First-principles data

| formula | space group | case | method | remark | result | experiment |
|---|---|---|---|---|---|---|
| SrMoS4 | I41/a | - | r2SCAN meta-GGA | doubtful | ε∞ (isotropic average) 6.185; directionally averaged long-wavelength refractive index 2.487 | - |
| AlCuNiHf | F-43m | - | HSE06 hybrid DFT | - | D(E) averaged from about 0.2 eV below to about 0.2 eV above EF 0.281 states/eV per atom; mean magnitude of the group velocity on the Fermi surface 5.619 10⁵ m/s; shear modulus (VRH average) 57.69 GPa; Hill-averaged Young's modulus 153.8 GPa; elastic tensor component C11 208.8 GPa; elastic tensor component C12 125.3 GPa | - |
| Fe2GeO4 | I41/a | - | r²SCAN+U | - | magnetic moment 0.00 Bohr magnetons per atom | - |
| SrSn(001)/LaSe(100) stack | - | - | r²SCAN+rVV10 | - | work of separation 0.81 J m⁻²; shortest nearest-neighbor distance across the interface 3.15 angstrom; work function of SrSn minus that of LaSe 1.00 eV | - |
| ScMgAl2 | P4/mmm | - | r2SCAN meta-GGA | - | colour parameter L* 81; a* coordinate in CIELAB color space 1; CIELAB b* 1; CIELAB chroma 1 | - |
| AlIn3Sb4 | Pm | constrained to the Ga3AlSb4 lattice | DFT (PBEsol) | - | calculated Eg 0.30 eV | - |
| In4NAs3 | Pmm2 | - | r2SCAN meta-GGA | - | lowest zone-center optical phonon frequency (negative if imaginary) 47.92 cm-1 | - |
| RhRuCaSi2 | I-4m2 | - | r2SCAN meta-GGA | - | shear modulus of elasticity 78.0 GPa; elastic modulus 195 GPa; Poisson's ratio 0.25; density 5.96 g/cm³; bulk modulus −V(∂P/∂V) 126 GPa; universal anisotropy index A^U 0.38 | - |
| PdMnAs | P-62m | - | DFT (PBEsol) | - | ρ(300 K) 62.0 μΩ cm | - |
| OsCl3F | Pmma | - | HSE06 hybrid DFT | - | calculated direct gap Eg^dir 2.26 eV | - |
| AcCoNbO6 | C2 | - | r²SCAN+U | - | Co spin moment magnitude (with SOC) 0.99 Bohr magnetons | - |
| ReSbO2F8 | P21/c | - | HSE06 hybrid DFT | - | calculated Eg 5.63 eV | - |
| CuSm2RbS4 | Cmcm | - | HSE06 hybrid DFT | - | electronic dielectric constant 5.45; index of refraction (n) 2.33; birefringence 0.184; normal-incidence reflectivity from ε∞ 0.160; clamped-ion polarisability 28.0 Å³ per formula unit | - |
| In2Ag2TeS3 | C2 | 300 K | r²SCAN+rVV10 | - | lattice thermal conductivity 0.58 W/mK; isotopically pure lattice thermal conductivity 0.58 W/mK; lattice contribution to the thermal conductivity with 100 nm grains 0.49 W/mK; lattice component of thermal diffusivity 0.39 mm²/s; CV 1.48 MJ/(m³ K); heat-capacity-weighted relative anharmonic linewidth (% of phonon frequency) 4.9 | - |
| C7H8BrCuNO | P-1 | - | r²SCAN+rVV10 | - | Cu quadrupolar coupling magnitude 24.7 MHz; highest NQR transition frequency for Cu 12.5 MHz; EFG Vzz (O) -14.3 ×10²¹ V/m²; EFG asymmetry (O) 0.81; O quadrupolar coupling magnitude 8.83 MHz; highest NQR transition frequency for O 2.41 MHz | - |
| Cs2PoBr4Cl2 | I4/mmm | - | r²SCAN+rVV10 | - | occupied Cl 3p band center relative to the valence band maximum -1.72 eV | - |
| Rb2KNi2F7 | I4/mmm | at 300 K | r²SCAN+U | - | κL along a 3.1 W/mK; b-axis lattice thermal conductivity 3.1 W/mK; lattice thermal conductivity along the c axis 1.5 W/mK | - |
| GaTi2ScN | P4/mmm | - | r2SCAN meta-GGA | - | EFG Vzz (N) 0.94 ×10²¹ V/m²; EFG asymmetry (N) 0.58; N quadrupolar coupling magnitude 0.463 MHz; highest NQR transition frequency for N 0.413 MHz | - |
| LiN3O4·2H2O | C2/c | - | r²SCAN+rVV10 | - | electron effective mass m* 20.00 m_0 | - |
| smithsonite (ZnCO3) | R-3c | - | B3LYP | - | unit cell dimension a 4.694 angstrom; unit-cell parameter c 15.278 angstrom | a = 4.653, c = 15.026 Å (smithsonite) |
| (10-10)-oriented Sn6V6Y surface | P6/mmm | terminated by YV2Sn2 over 2 Sn | r2SCAN meta-GGA | - | work function φ 3.87 eV | - |
| GaPd4Ba4 | P42/n | - | r2SCAN meta-GGA | - | 5d-projected local density of states at the Fermi level per eV per barium atom 0.64; 4d-projected local density of states at the Fermi level per eV per palladium atom 0.14; 4s-projected local density of states at the Fermi level per eV per gallium atom 0.082; 4p-projected local density of states at the Fermi level per eV per gallium atom 0.62 | - |
| P63/mmc SrAgP(0001) on P-3m1 SnS2(0001) | - | - | r²SCAN+rVV10 with HSE06 band edges | - | ΔEv (SrAgP relative to SnS2) 1.90 eV; ΔEc (SrAgP relative to SnS2) 0.56 eV | - |
| In2SiF6 | Fmmm | - | r²SCAN+rVV10 | - | ∂Eg/∂p -522 meV/GPa; calculated derivative of the band gap with respect to ln V 9.51 eV; calculated aV (lowest direct gap) 7.46 eV; bulk modulus −V(∂P/∂V) 18.2 GPa | - |
| TiMoO4F2 | Pc | - | r²SCAN+rVV10 | - | magnetic moment 0.00 Bohr magnetons per atom | - |
| Pb8STe7 | P-1 | - | optB86b-vdW | - | calculated widest band gap in the vicinity of the Fermi level 0.661 eV; calculated E_LUMO − E_HOMO 0.661 eV | - |
| amorphous W78Ca22 | - | - | r2SCAN meta-GGA | a learned potential made the glass | density 11.517 g/cm³; average atomic coordination 12.187; average bond length d_avg 3.068 angstrom; ΔE_form 0.578 eV per atom | - |
| CaHfIrO6 | P-31c | - | r2SCAN meta-GGA | - | EFG Vzz (Ca) -0.52 ×10²¹ V/m²; EFG asymmetry (Ca) 0.17; Ca quadrupolar coupling magnitude 0.518 MHz; highest NQR transition frequency for Ca 0.111 MHz; EFG asymmetry (Hf) 0.04 | - |
| Ti3Sc | Pmm2 | - | r2SCAN meta-GGA | - | atomic volume 18.9 A^3/atom | - |
| CaSnI4 | P2/m | - | r²SCAN+rVV10 | - | mdh* 2.5 m_0; NV (300 K) 9.8e+19 cm⁻³; VB1–VB2 splitting 0.86 eV | - |
| Np3PbRb3Se8 | R-3m | - | r²SCAN+rVV10 | - | 4p orbital population per Rb atom (occupied states) 6.0; occupied Rb 4p band center relative to the valence band maximum -11.46 eV; 6s orbital population per Pb atom (occupied states) 1.9; occupied Pb 6s band center relative to the valence band maximum -7.02 eV; 6p orbital population per Pb atom (occupied states) 1.6; 6d orbital population per Np atom (occupied states) 2.1 | - |
| K3YB2O6 | Pnnm | 300 K | r2SCAN meta-GGA | - | lattice contribution to the thermal conductivity along b within one grain of size 100 nm 1.1 W/mK | - |